Calculations on dilute-limit La incorporation in ZrSi<sub>2</sub> [Cmcm] with r2SCAN (remark: it replaces Zr) yield a heat of solution at saturation of 1.96 eV and a change of volume of 16.8 Å³ per solute atom.
Calculations on CoTi<sub>2</sub>O<sub>2</sub>(PO<sub>4</sub>)<sub>2</sub> [P2<sub>1</sub>/c] (at T = 600 K) with r²SCAN+U yield a lattice thermal conductivity of 2.8 W/(m K), an isotopically pure lattice thermal conductivity of 2.8 W/(m K), a lattice thermal conductivity in 100 nm grains of 2.5 W/(m K), a lattice thermal diffusivity of 0.89 mm²/s, an isochoric heat capacity of 3.12 MJ/(m³ K) and a heat capacity weighted anharmonic linewidth percent of frequency of 3.9.
With r²SCAN+rVV10, we obtain for BaAg<sub>2</sub>InTe<sub>4</sub> [I-42m] a reflectance (450 nm) of 32 %, a reflectance (550 nm) of 31 %, a reflectance (633 nm) of 30 % and a reflectance (650 nm) of 30 %.
Calculations on a nearest-neighbor Li<sub>Zn</sub>–Vac<sub>Ga</sub> pair in InGaZnO<sub>4</sub> [P2/m] (atomically ordered alloy) with HSE06 (remark: Li_Zn–v_Ga(0) can rearrange into a lower defect; Li_Zn–v_Ga can rearrange into a lower defect; the host may rearrange around v_Ga(0); v_Ga can rearrange into a lower defect) yield a binding energy (positive if they attract) (Li_Zn(0) + v_Ga(0) → Li_Zn–v_Ga(0)) of 1.53 eV.
With r2SCAN, we obtain for Sr<sub>2</sub>CaSn<sub>5</sub> [Cmcm] an interband ε2 (0.5 eV) of 28, an interband ε2 (0.75 eV) of 31, an interband ε2 (1 eV) of 27, an interband ε2 (1.25 eV) of 24, an interband ε2 (1.5 eV) of 26 and an interband ε2 (2 eV) of 27.
Calculations on NiSn2 [Fm-3m] with TM yield a density of states within about 0.4 eV of the Fermi level of 0.439 states/eV per atom.
Calculations on amorphous As38Ge32Te30 with r2SCAN (remark: a learned potential made the glass) yield a static dielectric constant of 19.090.
Calculations on Sn<sub>2</sub>SbTe [R-3m] with r²SCAN+rVV10 yield a unscreened plasma energy of free electrons of 6.82 eV, a least unscreened plasma energy over polarisations of 6.40 eV, a lowest plasmon of 14.99 eV, a plasmonic quality −ε1/ε2 at 633 nm of 0.55, a sunlight absorbed by an opaque piece of 25 % and a daylight through a 10 nm film of 12 %.
Calculations on a statistically disordered mixed crystal of Zr<sub>0.9</sub>Hf<sub>0.1</sub>O<sub>2</sub> [Pbca] with HSE06 yield a theoretical band gap with spin-orbit coupling of 5.42 eV, a theoretical least direct gap of 5.56 eV and a theoretical gap bowing of 0.27 eV.
With HSE06+D3(BJ), we obtain for Ge3Ga3Sb3Se2S [P31m] a volume of 25.4 Å³/atom.
Calculations on electrons in CaMgO2 [Pnma] with HSE06 with spin–orbit coupling yield a highest power factor over relaxation time (300 K) of 2.7 ×10¹⁰ W/(m K² s) and a highest power factor over relaxation time (900 K) of 15 ×10¹⁰ W/(m K² s).
Calculations on Hf<sub>3</sub>NbPd<sub>2</sub> [P4mm] with PBEsol yield a bulk modulus of 157 GPa.